Calculated properties

MACE-MPA-0 (machine-learned potential) gives SiGeO4 in P2_1, monoclinic a unit cell volume of 197.9 Å³ and a number of formula units Z of 2.

HSEsol predicts that ZnCu2O2 in P4_12_12, tetragonal has a unit cell volume of 236.8 Å³ and a number of atoms in the cell of 20.

DFT (PBEsol) gives TmNi4In in F-43m a unit cell volume of 328.8 Å³, a number of formula units Z of 4 and a volume per atom of 13.70 Å³.

r2SCAN meta-GGA predicts that AgInSn in I4mm has a unit cell volume of 137.6 Å³, a number of atoms in the cell of 6 and a volume per atom of 22.93 Å³.